Computed values

DFT (PBEsol) run on TaNb2Ga [P42/mmc] finished: volume of the unit cell (Z = 2) = 134.6 Å³
r2SCAN meta-GGA run on trigonal Cd₂AuGaO₄ [P-3m1] finished: unit cell volume (8 atoms) = 106.4 Å³
HSE06 hybrid DFT run on rhombohedral Cu₂InGaO₄ [R-3m] finished: volume of the conventional unit cell (hexagonal axes) = 592.6 Å³, number of atoms in the cell = 48, volume per atom = 12.35 Å³
r2SCAN meta-GGA run on orthorhombic NaAgN₂O₄ [Fdd2] finished: unit cell volume = 865.2 Å³, number of atoms in the cell = 64, volume per atom = 13.52 Å³
DFT (PBE) run on zinc-blende InSb [F-43m] finished: unit cell volume (8 atoms) = 292.3 Å³, volume per atom = 36.54 Å³
r2SCAN+rVV10 run on RbAgCd3Te4 [Cm] finished: unit cell volume (18 atoms) = 620.6 Å³, volume per atom = 34.48 Å³
r2SCAN+U run on trigonal Cs₃K₂PuF₉ [P-3m1] finished: unit-cell volume (15 atoms) = 344.7 Å³
DFT-LDA run on hexagonal boron arsenide (BAs) [P6₃/mmc] finished: unit cell volume = 70.21 Å³, number of atoms in the cell = 4
PET-OMat-S (machine-learned potential) run on orthorhombic TiCu [Pmma] (remark: doubtful: it relaxed to a cell whose proportions differ from the given one's by over 8%) finished: volume of the unit cell (Z = 2) = 57.01 Å³, volume per atom = 14.25 Å³
MACE-MPA-0 (machine-learned potential) run on tetragonal TiAg₃ [P4/mmm] finished: cell volume (4 atoms) = 70.96 Å³
r2SCAN+rVV10 run on monoclinic C₆H₆Br₂O₃ [C2/c] finished: volume of the conventional unit cell = 1627 Å³, number of atoms in the cell = 136
rev-vdW-DF2 run on trigonal Ta₂Sn₃Se₁₀ [P-3m1] finished: unit cell volume (15 atoms) = 367.7 Å³
r2SCAN+rVV10 run on triclinic ZnAl₂TaS₆ [P-1] finished: unit-cell volume = 393.8 Å³, number of formula units Z = 2, volume per atom = 19.69 Å³
r2SCAN meta-GGA run on hexagonal tantalum diboride finished: volume of the conventional unit cell = 27.33 Å³, number of formula units Z = 1
r2SCAN meta-GGA run on monoclinic Hf₂ZrNbO₈ [P2] finished: unit cell volume = 165.6 Å³, number of atoms in the cell = 12
SevenNet-0+D3(BJ) (machine-learned potential) run on MgCdZn2TeS3 [Cm] finished: unit cell volume = 377.4 Å³, number of atoms in the cell = 16, volume per atom = 23.59 Å³
r2SCAN+rVV10 run on GaSnSb [P63mc] finished: unit-cell volume = 367.7 Å³, number of formula units Z = 4
r2SCAN meta-GGA run on cubic K₄Li₄Mo₃Se₇ [Fm-3m] finished: unit cell volume (Z = 8) = 3432 Å³
rev-vdW-DF2 run on hexagonal GaBSb₂ [P-6m2] finished: unit-cell volume = 89.80 Å³, number of atoms in the cell = 4
PET-MAD-S 1.6 (machine-learned potential) run on monoclinic Pd₃Pt₃Ag₂ [C2/m] finished: cell volume V (Z = 2) = 248.7 Å³
r2SCAN+rVV10 run on orthorhombic Sm₄AlSe₂ [Cmcm] finished: unit cell volume = 784.0 Å³, number of atoms in the cell = 28, volume per atom = 28.00 Å³
r2SCAN+U run on monoclinic CoSnF₄ [C2] finished: unit cell volume (Z = 4) = 350.4 Å³
r2SCAN meta-GGA run on pseudobrookite magnesium dititanate finished: cell volume V (32 atoms) = 363.8 Å³
DFT (PBE) run on stishovite (silica) [P4₂/mnm] finished: volume of the unit cell = 48.27 Å³, number of formula units Z = 2, volume per atom = 8.046 Å³